Calculated properties

When Pb4Sn4S4Te3Se [Cm] is calculated with GGA-PBEsol, the cell volume V is 880.5 Å³ and the number of atoms in the cell is 32.
When ordered Sn0.75Si0.25 [P-3, #147] is calculated with r²SCAN, the cell volume V (64 atoms) is 1989 Å³.
When trigonal Se [P3121, #152] is calculated with r²SCAN+D3(BJ), the cell volume V is 81.02 Å³ and the number of atoms in the cell is 3.
We ran optB88-vdW on BaSi2 [P63mc, #186] and found that its cell volume V (6 atoms) is 160.4 Å³.
When 211 MAX phase Nb2AlC is calculated with PET-OMat-S (machine-learned potential), the cell volume V (8 atoms) is 118.6 Å³.
We ran r²SCAN on TiMnCoSn [F-43m, #216] and found that its cell volume V (Z = 4) is 241.6 Å³ and its volume per atom is 15.10 Å³.
We ran r²SCAN on NaNCSe [R3m] and found that its cell volume V (hexagonal axes) is 258.2 Å³, its number of atoms in the cell is 12 and its volume per atom is 21.51 Å³.
When Ag3FeV2O8 [C2/c] is calculated with r²SCAN, the cell volume V is 716.2 Å³ and the number of atoms in the cell is 56.